[r2SCAN] TiZrC [R-3m]: cell volume (hexagonal axes) = 273.7 Å³, number of formula units Z = 6
[r2SCAN+rVV10] Ru₃BiO₉ [R-3, no. 148]: cell volume (hexagonal axes) = 986.7 Å³, number of formula units Z = 6, volume per atom = 12.65 Å³
[HSE06] Mn₂Pb₂S₃Te [Pm, no. 6]: cell volume = 224.6 Å³, number of formula units Z = 1
[PBEsol] CuTl5Se8 [P-42m]: cell volume = 396.0 Å³, number of formula units Z = 1
[r2SCAN] NaMoO₆P [P2₁/c, no. 14]: cell volume (72 atoms) = 920.2 Å³
[r2SCAN] Pd2Cu2Sb [R-3m]: cell volume (hexagonal axes) = 224.8 Å³, number of formula units Z = 3, volume per atom = 14.99 Å³
[r2SCAN] Sc₄SbTe₃ [Pmm2, no. 25]: cell volume (Z = 1) = 207.0 Å³
[r2SCAN] SnPdLa [P6₃mc, no. 186]: cell volume (6 atoms) = 154.8 Å³
[PBEsol] BaSrW2O8 [I-4m2]: cell volume = 428.2 Å³, number of atoms in the cell = 24
[r2SCAN+rVV10] S₄Cl [Imm2, no. 44]: cell volume = 524.0 Å³, number of atoms in the cell = 20
[vdW-DF2] CuLaO₂ [Pmma, no. 51]: cell volume = 139.1 Å³, number of formula units Z = 2
[PBEsol] tin nitride [P31c, no. 159]: cell volume (28 atoms) = 472.8 Å³
[PBEsol] AlGa₃As₄ [Pm, no. 6]: cell volume = 368.0 Å³, number of formula units Z = 2
[MACE-MPA-0 (machine-learned potential)] Ti2Pt2Pd [P4/mbm]: cell volume = 161.8 Å³, number of formula units Z = 2
[r2SCAN] WAlSi [I4mm]: cell volume = 85.56 Å³, number of atoms in the cell = 6
[r2SCAN] Y3GeC [Cmcm]: cell volume = 445.2 Å³, number of formula units Z = 4
[mBEEF] ZrNbCoSi2 [I-4m2]: cell volume (Z = 2) = 156.9 Å³
[HSEsol] CdI2-type magnesium iodide [P-3m1, no. 164]: cell volume (Z = 1) = 104.6 Å³
[rev-vdW-DF2] ScCuH2F2 [R3m]: cell volume (hexagonal axes, 18 atoms) = 221.0 Å³
[PBE] SnMg₃Pt₃Sb [Pmm2, no. 25]: cell volume = 148.5 Å³, number of atoms in the cell = 8, volume per atom = 18.57 Å³
[r2SCAN] hexagonal tantalum disilicide: cell volume = 129.9 Å³, number of atoms in the cell = 9
[PBE] TaVSe5 [Pm] (remark: doubtful: it relaxed to a cell whose proportions differ from the given one's by over 8%): cell volume (Z = 1) = 217.9 Å³, volume per atom = 31.13 Å³
[r2SCAN] CaTa4O10 [P1]: cell volume = 184.0 Å³, number of atoms in the cell = 15
[SevenNet-0 (machine-learned potential)] TiZrSr₂O₆ [P4/mmm, no. 123]: cell volume = 135.2 Å³, number of atoms in the cell = 10